Calculated properties

When CaMgZn [Cmcm] is calculated with DFT (r2SCAN), the volume is 24.5 Å³ per atom.